When Ba2Ag5Au3 (Ibam) is calculated with r2SCAN meta-GGA, the Ba 5d partial density of states at the Fermi level per eV per Ba atom is 0.40, the Ag 4d partial density of states at the Fermi level per eV per Ag atom is 0.028 and the Au 5d partial density of states at the Fermi level per eV per Au atom is 0.040.
When Sr2NiRuO6 (I4/m) is calculated with r²SCAN+U, the resistivity × MFP, worst axis is 33.5 ×10⁻¹⁶ Ω m² and the spin polarisation of the current is 100 %.
When B2 DyMg is calculated with r2SCAN meta-GGA, the average atomic basin volume of dysprosium from Bader analysis is 26.8 Å^3 and the average atomic basin volume of magnesium from Bader analysis is 27.6 Å^3.
We ran WC on Pt$_{2}$Pd$_{5}$ (C2/m) (+1% biaxial strain in the (001) plane) and found that its near-Fermi-level density of states (DOS, window half-width ≈ 0.2 eV) is 2.032 states/eV per atom.
We ran r²SCAN shifted to the HSE06 gap on potassium tetrafluorochlorate (I4/mcm) and found that its long-wavelength refractive index is 1.61, its ε$_{∞}$ is 2.60, its optical constant n at 589 nm is 1.64, its static electronic birefringence is 0.181, its birefringence (λ = 589 nm) is 0.195 and its Abbe number V$_{d}$ is 33.
We ran DFT-LDA on TiAl2 (I41/amd) (+1.5% biaxial strain in the (001) plane, other dimensions held) and found that its near-Fermi-level density of states (DOS, window half-width ≈ 0.4 eV) is 0.478 states/eV per atom.
When SrZn$_{5}$ (10$\bar{1}$0) (P6/mmm) (outermost layer a half layer of SrZn, subsurface Zn) is calculated with r2SCAN meta-GGA, the surface formation energy is 1.00 J m⁻².
When HoNiB$_{4}$ (I4/mmm) is calculated with r2SCAN meta-GGA, the 5d orbital population per Ho atom (occupied states) is 1.9, the occupied Ho 5d band centre relative to E$_{F}$ is -4.15 eV, the 3d orbital population per Ni atom (occupied states) is 8.7, the occupied Ni 3d band centre relative to E$_{F}$ is -2.81 eV, the 2p orbital population per B atom (occupied states) is 2.6 and the occupied B 2p band centre relative to E$_{F}$ is -5.01 eV.
We ran HSE06 hybrid DFT on LiAlSi2O6 (C2/c) and found that its theoretical direct gap E$_{g}$^dir is 7.64 eV.
When Ba2CuAgAs2 (P-6m2) is calculated with r²SCAN+rVV10, the average electron effective mass is 0.50 m₀.
We ran r²SCAN with spin–orbit coupling on Fe$_{6}$Rh$_{5}$Ir (Immm) and found that its MAE per unit volume is 0.44 MJ/m³, its anisotropy energy E$_{ani}$ is 0.074 meV per magnetic atom, its μ₀H_K is 0.58 T, its magnetic hardness parameter κ is 0.39, its theoretical limit of the magnetic energy product (BH)_max is 613 kJ/m³ and its spin magnetization μ₀M is 1.91 T.
When Ag$_{2}$MnSnSe$_{4}$ (Pmn2$_{1}$) is calculated with r²SCAN+rVV10, the shear modulus G is 11.5 GPa, the Young modulus is 31.9 GPa, the Poisson's ratio is 0.39, the theoretical density is 5.52 g/cc, the bulk modulus is 49.5 GPa and the A$_{U}$ is 0.48.
When Cs$_{4}$Ga$_{2}$H$_{8}$ClF (I4/mmm) is calculated with vdW-DF3-opt1, the average volume per atom is 22.5 Å³ per atom.
When InGaB$_{2}$N$_{4}$ (I$\bar{4}$2m) is calculated with HSE06 hybrid DFT, the theoretical band-gap energy is 3.30 eV.
When Sn$_{3}$Pb$_{3}$Se$_{5}$Te (P3m1) is calculated with MACE-MPA-0 (machine-learned potential), the VRH shear modulus G is 19.58 GPa, the Young's modulus (Voigt–Reuss–Hill average) is 50.76 GPa, the elastic stiffness coefficient c$_{11}$ is 68.52 GPa, the elastic stiffness coefficient c$_{12}$ is 25.39 GPa, the elastic stiffness coefficient c$_{13}$ is 33.22 GPa and the elastic stiffness coefficient c$_{33}$ is 53.82 GPa.
When SrCuP (P6$_{3}$/mmc) is calculated with r²SCAN with spin–orbit coupling (remark: The undoped crystal's own electrons and holes change the coefficient by 10 μV/K or more up to 10²⁰ per cm³ at 300 K, up to 10²⁰ at 600 K and up to 10²⁰ at 900 K, and the second set's often at heavier doping and lower temperature too. Those values hang on the overlap, and on giving electrons and holes the same relaxation time. r2SCAN can close a real gap. HSE06 gives these bands a gap of 0.35 eV), the σ/τ at zero doping and T = 300 K is 8.4 ×10¹⁸ per Ω m s, the σ/τ at zero doping and T = 600 K is 13 ×10¹⁸ per Ω m s and the σ/τ at zero doping and T = 900 K is 19 ×10¹⁸ per Ω m s.
When CuMnTeO$_{6}$ (001) (P4$_{2}$nm) (outermost layer CuO$_{2}$, subsurface TeO$_{2}$) is calculated with r2SCAN meta-GGA, the work function φ is 6.67 eV.
When KNaSmTaO$_{5}$ (P4/nmm) is calculated with r2SCAN meta-GGA, the ΔE$_{f}$ is -2.99 eV atom⁻¹.
When Ba$_{2}$Sr$_{2}$As$_{2}$O (I4/mmm) is calculated with r²SCAN+rVV10, the average atomic basin volume of barium from Bader analysis is 30.2 Å^3, the average atomic basin volume of strontium from Bader analysis is 18.4 Å^3, the average atomic basin volume of arsenic from Bader analysis is 45.8 Å^3 and the average atomic basin volume of oxygen from Bader analysis is 16.0 Å^3.
We ran r2SCAN meta-GGA on RbNa$_{2}$Si$_{17}$ (Fd$\bar{3}$m) and found that its plasma frequency ω$_{p}$ is 2.43 eV, its rms electron group velocity at E$_{F}$ is 3.97 ×10⁵ m/s and its bulk resistivity × electron mean free path is 35.8 ×10⁻¹⁶ Ω m².
We ran GGA-PBEsol on LaScO3 (Imma) and found that its ΔE$_{f}$ is -3.59 eV atom⁻¹.
When LaCuAlGa$_{2}$ (Fmm2) is calculated with r2SCAN meta-GGA, the near-Fermi-level density of states (DOS, window half-width ≈ 0.4 eV) is 0.310 states/eV per atom, the maximum zone-centre phonon frequency ω$_{max}$ of the modelled cell is 313.7 cm^-1 and the ΔE$_{mix}$ vs. I4mm LaCuGa$_{3}$ and I4mm LaCuAl$_{3}$ is 26.14 meV atom⁻¹.
When CsScTe$_{3}$ (Cc) is calculated with r²SCAN+rVV10, the ΔE$_{f}$ is -1.09 eV atom⁻¹.
We ran r2SCAN meta-GGA on Co$_{21}$Ge$_{2}$B$_{6}$ (Fm$\bar{3}$m) and found that its incompressibility is 239 GPa.